1. BaHf3N4 (P63/mmc): DFT (r2SCAN) imaginary part of the interband dielectric function at 3 eV 2.7, imaginary part of the interband dielectric function at 5 eV 6.5
2. Cu4AuZn5 (P4/mmm): DFT (r2SCAN) imaginary part of the interband dielectric function at 0.5 eV 62, imaginary part of the interband dielectric function at 0.75 eV 23, imaginary part of the interband dielectric function at 1 eV 9.8, imaginary part of the interband dielectric function at 1.25 eV 3.9, imaginary part of the interband dielectric function at 1.5 eV 2.6, imaginary part of the interband dielectric function at 2 eV 1.4
3. NdNiSb2 (P4/nmm): DFT (r2SCAN) imaginary part of the interband dielectric function at 3 eV 10, imaginary part of the interband dielectric function at 5 eV 9.1
4. TiV2C2 (Immm): DFT (r2SCAN) imaginary part of the interband dielectric function at 3 eV 11, imaginary part of the interband dielectric function at 5 eV 11
5. CaPd2P2 (I4/mmm): DFT (r2SCAN) imaginary part of the interband dielectric function at 0.5 eV 13, imaginary part of the interband dielectric function at 0.75 eV 6.9, imaginary part of the interband dielectric function at 1 eV 8.9, imaginary part of the interband dielectric function at 1.25 eV 12, imaginary part of the interband dielectric function at 1.5 eV 12, imaginary part of the interband dielectric function at 2 eV 13
6. TeSe (I4/mmm): r²SCAN+rVV10 imaginary part of the interband dielectric function at 3 eV 3.0, imaginary part of the interband dielectric function at 5 eV 0.82
7. Ca2Pd2Cu (Fdd2): DFT (r2SCAN) imaginary part of the interband dielectric function at 3 eV 8.3, imaginary part of the interband dielectric function at 5 eV 5.1
8. Sc5ZrNi6 (Cmmm): DFT (r2SCAN) imaginary part of the interband dielectric function at 3 eV 12, imaginary part of the interband dielectric function at 5 eV 11
9. Y3SbTe2 (P-3m1): r²SCAN+rVV10 imaginary part of the interband dielectric function at 0.5 eV 3.3, imaginary part of the interband dielectric function at 0.75 eV 1.2, imaginary part of the interband dielectric function at 1 eV 0.89, imaginary part of the interband dielectric function at 1.25 eV 0.89, imaginary part of the interband dielectric function at 1.5 eV 1.1, imaginary part of the interband dielectric function at 2 eV 3.4
10. Ca2Rh3In (R-3m): DFT (r2SCAN) imaginary part of the interband dielectric function at 0.5 eV 76, imaginary part of the interband dielectric function at 0.75 eV 54, imaginary part of the interband dielectric function at 1 eV 44, imaginary part of the interband dielectric function at 1.25 eV 29, imaginary part of the interband dielectric function at 1.5 eV 25, imaginary part of the interband dielectric function at 2 eV 20
11. Co3NiAlGe3 (R3): DFT (r2SCAN) imaginary part of the interband dielectric function at 3 eV 12, imaginary part of the interband dielectric function at 5 eV 15
12. La4Rh3Au (Pmm2): DFT (r2SCAN) imaginary part of the interband dielectric function at 0.5 eV 47, imaginary part of the interband dielectric function at 0.75 eV 32, imaginary part of the interband dielectric function at 1 eV 25, imaginary part of the interband dielectric function at 1.25 eV 25, imaginary part of the interband dielectric function at 1.5 eV 24, imaginary part of the interband dielectric function at 2 eV 23